{"formula": "Ba2CoSi2O7", "sg": "P-421m", "xc": "r2SCAN+U", "lattice vibrational free energy at 50 K [meV atom⁻¹]": 74, "lattice vibrational free energy at 100 K [meV atom⁻¹]": 72, "lattice vibrational free energy at 200 K [meV atom⁻¹]": 62, "lattice vibrational free energy at 298 K [meV atom⁻¹]": 44, "lattice vibrational free energy at 600 K [meV atom⁻¹]": -46, "lattice vibrational free energy at 1000 K [meV atom⁻¹]": -218}
{"formula": "hafnium(IV) selenide (HfSe2)", "sg": "R-3m, rhombohedral", "xc": "r2SCAN+rVV10", "lattice vibrational free energy at 50 K [meV atom⁻¹]": 25, "lattice vibrational free energy at 100 K [meV atom⁻¹]": 20, "lattice vibrational free energy at 200 K [meV atom⁻¹]": -3, "lattice vibrational free energy at 298 K [meV atom⁻¹]": -38, "lattice vibrational free energy at 600 K [meV atom⁻¹]": -187, "lattice vibrational free energy at 1000 K [meV atom⁻¹]": -444}
{"formula": "Ba6Fe8S15", "sg": "I4/m", "xc": "r²SCAN", "lattice vibrational free energy at 50 K [meV atom⁻¹]": 33, "lattice vibrational free energy at 100 K [meV atom⁻¹]": 29, "lattice vibrational free energy at 200 K [meV atom⁻¹]": 9, "lattice vibrational free energy at 298 K [meV atom⁻¹]": -21, "lattice vibrational free energy at 600 K [meV atom⁻¹]": -156, "lattice vibrational free energy at 1000 K [meV atom⁻¹]": -394}
{"formula": "AuSiAs", "sg": "C2, monoclinic", "xc": "r²SCAN", "lattice vibrational free energy at 50 K [meV atom⁻¹]": 39, "lattice vibrational free energy at 100 K [meV atom⁻¹]": 35, "lattice vibrational free energy at 200 K [meV atom⁻¹]": 18, "lattice vibrational free energy at 298 K [meV atom⁻¹]": -10, "lattice vibrational free energy at 600 K [meV atom⁻¹]": -135, "lattice vibrational free energy at 1000 K [meV atom⁻¹]": -359}
{"formula": "monazite lanthanum chromate(V)", "xc": "r2SCAN+U", "lattice vibrational free energy at 50 K [meV atom⁻¹]": 67, "lattice vibrational free energy at 100 K [meV atom⁻¹]": 65, "lattice vibrational free energy at 200 K [meV atom⁻¹]": 53, "lattice vibrational free energy at 298 K [meV atom⁻¹]": 34, "lattice vibrational free energy at 600 K [meV atom⁻¹]": -59, "lattice vibrational free energy at 1000 K [meV atom⁻¹]": -239}
{"formula": "Ca7NiIr2O12", "sg": "R32, rhombohedral", "xc": "r2SCAN+U", "lattice vibrational free energy at 50 K [meV atom⁻¹]": 56, "lattice vibrational free energy at 100 K [meV atom⁻¹]": 54, "lattice vibrational free energy at 200 K [meV atom⁻¹]": 44, "lattice vibrational free energy at 298 K [meV atom⁻¹]": 26, "lattice vibrational free energy at 600 K [meV atom⁻¹]": -69, "lattice vibrational free energy at 1000 K [meV atom⁻¹]": -252}
{"formula": "CuCrTeO6", "sg": "P42nm", "xc": "r²SCAN", "lattice vibrational free energy at 50 K [meV atom⁻¹]": 72, "lattice vibrational free energy at 100 K [meV atom⁻¹]": 71, "lattice vibrational free energy at 200 K [meV atom⁻¹]": 64, "lattice vibrational free energy at 298 K [meV atom⁻¹]": 51, "lattice vibrational free energy at 600 K [meV atom⁻¹]": -26, "lattice vibrational free energy at 1000 K [meV atom⁻¹]": -183}
{"formula": "ScNbO4", "sg": "Pnc2", "xc": "r²SCAN", "lattice vibrational free energy at 50 K [meV atom⁻¹]": 71, "lattice vibrational free energy at 100 K [meV atom⁻¹]": 70, "lattice vibrational free energy at 200 K [meV atom⁻¹]": 63, "lattice vibrational free energy at 298 K [meV atom⁻¹]": 48, "lattice vibrational free energy at 600 K [meV atom⁻¹]": -30, "lattice vibrational free energy at 1000 K [meV atom⁻¹]": -189}